Simulation summary

Crystal, Space group, Functional, Result
AgScS2, "R-3m, No. 166", r²SCAN, "unit cell volume (hexagonal axes, 12 atoms) 233.2 Å³"
BeHgZn3S3Te2, Cm, HSE, unit cell volume 460.4 Å³; number of formula units Z 2
Fe3V3O10, P-1, r²SCAN+U, unit-cell volume 165.6 Å³; number of atoms in the cell 16
V2CoPt8, "C2/m, No. 12", r²SCAN, unit-cell volume 322.1 Å³; number of formula units Z 2; volume per atom 14.64 Å³